[DFT (r2SCAN)] Rh₆In₂C (Fm3̄m, no. 225): Rh-4d N(E_F) per eV per Rh atom = 0.89, In-5s N(E_F) per eV per In atom = 0.19, In-5p N(E_F) per eV per In atom = 0.094, C-2p N(E_F) per eV per C atom = 0.11
[DFT (r2SCAN)] Zr₅CuZn₄ (P4/mmm, no. 123): Zr-4d N(E_F) per eV per Zr atom = 1.00, Cu-3d N(E_F) per eV per Cu atom = 0.32, Zn-3d N(E_F) per eV per Zn atom = 0.008
[DFT (r2SCAN)] ordered NbGa₁.₅Al₁.₅ (P4̄m2, no. 115): Nb-4d N(E_F) per eV per Nb atom = 0.49, Ga-4s N(E_F) per eV per Ga atom = 0.001, Ga-4p N(E_F) per eV per Ga atom = 0.033, Al-3p N(E_F) per eV per Al atom = 0.021
[DFT (r2SCAN)] TmZrSb (I4/mmm, no. 139): Tm-5d N(E_F) per eV per Tm atom = 1.20, Zr-4d N(E_F) per eV per Zr atom = 1.17, Sb-5s N(E_F) per eV per Sb atom = 0.011, Sb-5p N(E_F) per eV per Sb atom = 0.096
[r2SCAN+rVV10] NbTeSe (P3m1): Nb-4d N(E_F) per eV per Nb atom = 1.48, Te-5s N(E_F) per eV per Te atom = 0.012, Te-5p N(E_F) per eV per Te atom = 0.24, Se-4p N(E_F) per eV per Se atom = 0.32
[DFT (r2SCAN)] Li₃Pa₃ZrSe₈ (R3̄m, no. 166): Pa-6d N(E_F) per eV per Pa atom = 0.60, Pa-5f N(E_F) per eV per Pa atom = 1.34, Zr-4d N(E_F) per eV per Zr atom = 0.83, Se-4p N(E_F) per eV per Se atom = 0.058
[DFT (r2SCAN)] Ti₂Rh₃Pt₃ (Pmmm, no. 47): Ti-3d N(E_F) per eV per Ti atom = 0.22, Rh-4d N(E_F) per eV per Rh atom = 0.79, Pt-5d N(E_F) per eV per Pt atom = 0.49
[DFT (r2SCAN)] Mg₂TiPt₃ (P4/mmm, no. 123): Ti-3d N(E_F) per eV per Ti atom = 1.01, Pt-5d N(E_F) per eV per Pt atom = 0.20
[DFT (r2SCAN)] AgTaS₃ (Cmcm, no. 63): Ag-4d N(E_F) per eV per Ag atom = 0.006, Ta-5d N(E_F) per eV per Ta atom = 0.022, S-3p N(E_F) per eV per S atom = 0.009
[DFT (r2SCAN)] MgNiRhGe (F4̄3m, no. 216): Ni-3d N(E_F) per eV per Ni atom = 1.02, Rh-4d N(E_F) per eV per Rh atom = 1.02, Ge-4s N(E_F) per eV per Ge atom = 0.064, Ge-4p N(E_F) per eV per Ge atom = 0.55
[DFT (r2SCAN)] NbRu₆In₅ (Cmmm, no. 65): Nb-4d N(E_F) per eV per Nb atom = 0.28, Ru-4d N(E_F) per eV per Ru atom = 0.99, In-5s N(E_F) per eV per In atom = 0.016, In-5p N(E_F) per eV per In atom = 0.15
[DFT (r2SCAN)] Ra₂EuB₆O₁₂ (R3̄, no. 148): Ra-6d N(E_F) per eV per Ra atom = 0.002, Eu-5d N(E_F) per eV per Eu atom = 0.001, Eu-4f N(E_F) per eV per Eu atom = 0.94, B-2p N(E_F) per eV per B atom = 0.001, O-2p N(E_F) per eV per O atom = 0.001
[DFT (r2SCAN)] ScFeRhSi₂ (I4̄m2, no. 119): Sc-3d N(E_F) per eV per Sc atom = 0.49, Fe-3d N(E_F) per eV per Fe atom = 0.96, Rh-4d N(E_F) per eV per Rh atom = 0.22, Si-3p N(E_F) per eV per Si atom = 0.12
[DFT (r2SCAN)] GdPd3As2 (C2/m): Gd-5d N(E_F) per eV per Gd atom = 0.45, Gd-4f N(E_F) per eV per Gd atom = 0.058, Pd-4d N(E_F) per eV per Pd atom = 0.34, As-4s N(E_F) per eV per As atom = 0.030, As-4p N(E_F) per eV per As atom = 0.41
[DFT (r2SCAN)] Sc₅P₄Se (I4/m, no. 87): Sc-3d N(E_F) per eV per Sc atom = 0.32, P-3p N(E_F) per eV per P atom = 0.053, Se-4p N(E_F) per eV per Se atom = 0.040
[DFT (r2SCAN)] Mg₂CuIn (P6₃/mmc, no. 194): Cu-3d N(E_F) per eV per Cu atom = 0.067, In-5s N(E_F) per eV per In atom = 0.036, In-5p N(E_F) per eV per In atom = 0.46
[DFT (r2SCAN)] ordered Ba₀.₅Ca₀.₅Zn (P4/mmm, no. 123): Ba-5d N(E_F) per eV per Ba atom = 0.95, Ca-3d N(E_F) per eV per Ca atom = 0.75, Zn-3d N(E_F) per eV per Zn atom = 0.005
[DFT (r2SCAN)] Co₂PtSb₆ (P3̄1m, no. 162): Co-3d N(E_F) per eV per Co atom = 0.64, Pt-5d N(E_F) per eV per Pt atom = 0.10, Sb-5s N(E_F) per eV per Sb atom = 0.020, Sb-5p N(E_F) per eV per Sb atom = 0.44
[DFT (r2SCAN)] Ni₄Pt₅ (C2/m, no. 12): Ni-3d N(E_F) per eV per Ni atom = 1.40, Pt-5d N(E_F) per eV per Pt atom = 0.67
[DFT (r2SCAN)] BaCu₃S₃ (R3̄, no. 148): Ba-5d N(E_F) per eV per Ba atom = 0.12, Cu-3d N(E_F) per eV per Cu atom = 0.65, S-3p N(E_F) per eV per S atom = 0.65
[DFT (r2SCAN)] Ca₂CeTaN₄ (P2/m, no. 10): Ca-3d N(E_F) per eV per Ca atom = 0.21, Ce-5d N(E_F) per eV per Ce atom = 0.21, Ce-4f N(E_F) per eV per Ce atom = 1.60, Ta-5d N(E_F) per eV per Ta atom = 0.37, N-2p N(E_F) per eV per N atom = 0.059
[DFT (r2SCAN)] Sc₆CuAl₃ (P2₁/m, no. 11): Sc-3d N(E_F) per eV per Sc atom = 0.93, Cu-3d N(E_F) per eV per Cu atom = 0.14, Al-3p N(E_F) per eV per Al atom = 0.28
[DFT (r2SCAN)] TiCrIrGa (F4̄3m, no. 216): Ti-3d N(E_F) per eV per Ti atom = 0.64, Cr-3d N(E_F) per eV per Cr atom = 1.27, Ir-5d N(E_F) per eV per Ir atom = 0.30, Ga-4s N(E_F) per eV per Ga atom = 0.012, Ga-4p N(E_F) per eV per Ga atom = 0.052
[r2SCAN+rVV10] PtAuInTe3 (Cmcm): Pt-5d N(E_F) per eV per Pt atom = 0.24, Au-5d N(E_F) per eV per Au atom = 0.13, In-5s N(E_F) per eV per In atom = 0.16, In-5p N(E_F) per eV per In atom = 0.20, Te-5s N(E_F) per eV per Te atom = 0.025, Te-5p N(E_F) per eV per Te atom = 0.34